orthorhombic Ir₃TiZr₂ in Imma was studied in r2SCAN, where its density of states at the Fermi level equals 0.43 per eV per atom.
tetragonal Cl₄Cs₂I₂U in I4/mmm was studied in r²SCAN+U, where its effective valence band density of states (300 K) equals 4.6e+20 per cm³, its E(VB) − E(VB−1) in the spin channel of the valence-band maximum equals 0.00 eV and its energy distance to the opposite-spin VBM equals 0.51 eV.